DFT results

RuLiO₃ [R32], double counting: following, kelvin: 600
functional: PBEsol+DMFT at 600 K
percentage of magnetic-ion-derived states at the poorer edge of the DMFT gap Eg, reported as 0 if Eg is zero or set by a wide band: 0.0 %

K2TlAgF6 [R3]
functional: HSE
theoretical band-gap energy: 3.51 eV